Simulation summary

| formula | space group | theory | θD^el [K] |
|---|---|---|---|
| tetragonal NiCuAl2 | No. 123 | DFT (LDA) | 501.9 |
| B2 BePd | - | DFT-r2SCAN | 422.9 |
| tetragonal ordered Cs0.5K0.5F | No. 123 | DFT-PBEsol | 218.0 |
| tetragonal ordered Sc0.5Al0.5N | No. 123 | SevenNet-0 (machine-learned potential) | 899.7 |